Calculated properties

## chalcopyrite CdSiAs2
HSE06 results
cell volume (16 atoms): 382.8 Å³
volume per atom: 23.93 Å³

## LiAu2Al in Fm-3m
PBEsol results
cell volume (16 atoms): 238.4 Å³

## Zr2AuZn in Cmmm
PET-OMat-S (machine-learned potential) results
cell volume: 154.3 Å³
number of formula units Z: 2

## Cu2ZnSnTeSe3 in Cm
HSEsol results
cell volume (Z = 2): 381.6 Å³

## Cu2PbSeTe2 in Cmc21
PET-OMat-S (machine-learned potential) results
cell volume: 689.6 Å³
number of formula units Z: 4

## Nb8Hf in I4/mmm
PBEsol results
cell volume: 322.4 Å³
number of atoms in the cell: 18

## Y3MgTl2 in P-3m1
LDA results
cell volume: 150.6 Å³
number of atoms in the cell: 6

## Li3YBr6 in Fm-3m
r²SCAN results
cell volume: 1257 Å³
number of formula units Z: 4

## Sc4InB2S in P-6m2
r²SCAN results
cell volume (8 atoms): 145.8 Å³

## CoGa2Ge in P42/mnm
r²SCAN results
cell volume: 248.8 Å³
number of formula units Z: 4
volume per atom: 15.55 Å³

## MgVH4 in R-3m
PBE results
cell volume (hexagonal axes): 130.5 Å³
number of atoms in the cell: 18
volume per atom: 7.250 Å³

## BaAgBiSe3 in P21/m
PBEsol results
cell volume (12 atoms): 336.5 Å³

## Ba2CuOsO6 in I4/m
PBEsol results
cell volume: 264.6 Å³
number of formula units Z: 2

## FeCo4NiPt2 in P4/mmm
r²SCAN results
cell volume: 98.32 Å³
number of atoms in the cell: 8

## Y2AuGe in Amm2
r2SCAN+rVV10 results
cell volume: 187.8 Å³
number of formula units Z: 2

## K2BaMnV2O8 in P-3m1
r2SCAN+U results
cell volume: 207.8 Å³
number of formula units Z: 1

## InVO4 in Cmmm
r²SCAN results
cell volume (12 atoms): 134.8 Å³

## Sr3Au2Fe2O5Se2 in I4/mmm
PET-OMat-S (machine-learned potential) results
cell volume: 466.1 Å³
number of formula units Z: 2

## BaCaCo2O5 in P4mm
r2SCAN+U results
cell volume: 112.0 Å³
number of atoms in the cell: 9
volume per atom: 12.44 Å³

## Sn3S2SeTe3 in R3
rVV10 results
cell volume (hexagonal axes, Z = 3): 777.5 Å³
volume per atom: 28.80 Å³

## Mn2SeTe in P3m1
LAK results
remark: not the ground state
cell volume: 121.3 Å³
number of formula units Z: 1
volume per atom: 30.31 Å³

## CeMnPuO6 in P42nm
r2SCAN+U results
cell volume (Z = 2): 250.2 Å³

## ordered Zr0.5Ti0.5O2 in I-4m2
rigid-ion Morse (force field) results
cell volume: 155.0 Å³
number of atoms in the cell: 12
volume per atom: 12.91 Å³

## TlAuTe3 in C2/c
r2SCAN+rVV10 results
cell volume: 644.6 Å³
number of formula units Z: 4